{"compound": "VCoAs", "space_group": "P-62m", "method": "r2SCAN meta-GGA", "DOS at EF [per eV per atom]": 0.55}
{"compound": "KInO2", "space_group": "P63/mmc", "method": "r2SCAN meta-GGA", "average electron effective mass [mₑ]": 0.33}
{"compound": "RbIn3Br6", "space_group": "P21/c", "method": "r2SCAN+rVV10", "formation enthalpy [eV per atom]": -1.09}
{"compound": "Y2CoNiGa4", "space_group": "Amm2", "method": "r2SCAN meta-GGA", "net magnetization [Bohr magnetons per atom]": 0.00}
{"compound": "lithium hexaboride", "space_group": "Pm-3m", "method": "r2SCAN meta-GGA", "volume per atom [Å^3/atom]": 10.1}
{"compound": "TiW (111) (Fd-3m) [bcc (111)]/Cu (111) (Fm-3m) stack", "method": "r2SCAN+rVV10", "interfacial work of separation [J m⁻²]": 3.24, "shortest interatomic distance across the interface [Å]": 2.33, "V_CPD [eV]": -1.66}
{"compound": "InAsS3", "space_group": "Pnma", "system": "As_In", "method": "r2SCAN+rVV10 with HSE06 band edges", "remark": "further charges may be stable", "transition level ε(2+/1+) measured from the VBM [eV]": 0.25, "transition level ε(2+/1+) measured down from the CBM [eV]": 1.41, "transition level ε(1+/0) measured from the VBM [eV]": 0.56, "transition level ε(1+/0) measured down from the CBM [eV]": 1.10}
{"compound": "SrMo6Se4S4", "space_group": "P1", "system": "(0 0 1) facet, a half layer of Sr termination above Se and MoSeS", "method": "r2SCAN meta-GGA", "workfunction [eV]": 4.05}
{"compound": "LaBiOS2", "space_group": "P4/nmm", "system": "electrons", "method": "HSE06 + spin-orbit coupling", "maximum S²σ/τ at 300 K [×10¹⁰ W/(m K² s)]": 14, "maximum S²σ/τ at 600 K [×10¹⁰ W/(m K² s)]": 28, "maximum S²σ/τ at 900 K [×10¹⁰ W/(m K² s)]": 40}
{"compound": "C10H6Br4Cl2CoN2", "space_group": "P-4b2", "method": "r2SCAN+rVV10", "C–H nearest-neighbor distance [Å]": 1.08, "C–N nearest-neighbor distance [Å]": 1.34, "NN C–C separation [Å]": 1.38, "C–Br nearest-neighbor distance [Å]": 1.89, "Co–N nearest-neighbor distance [Å]": 2.16, "Co–Cl nearest-neighbor distance [Å]": 2.47}
{"compound": "MgTiCu2", "space_group": "Fm-3m", "method": "DFT (PBEsol)", "formation enthalpy [eV per atom]": -0.08}
{"compound": "tetragonal perovskite barium titanate", "system": "+1.8% [100]/[001] shear strain", "method": "AK13", "photon energy at which the absorption coefficient reaches 10 μm⁻¹ [eV]": 3.195, "reflectance at 589 nm [%]": 18.28, "589 nm refractive index": 2.494, "Im(ñ) at 589 nm": 0.000, "193 nm refractive index": 2.024, "Im(ñ) at 193 nm": 1.074, "measured": "unstrained BaTiO3 (P4mm): refractive index 2.4 (average index)"}